Q: What does r²SCAN give for Al8C3N4 [R-3m] (at 600 K)?
A: The upper cut-off frequency enclosing 50% of the integrated spectral thermal conductivity κ(ω) is 174 cm-1 and the upper cut-off frequency enclosing 90% of the integrated spectral thermal conductivity κ(ω) is 373 cm-1.

Task: estimate the r²SCAN result for Sc5Ir4In [P4/mmm] (remark: metallic, and in good metals electrons carry most of the heat).
Answer: bulk modulus divided by modulus of rigidity 1.80, longitudinal wave velocity 4.69 km s⁻¹, shear wave velocity 2.65 km s⁻¹, mean sound velocity vm 2.95 km s⁻¹, Debye temp. 335 K and κL,min 0.81 W/(m·K)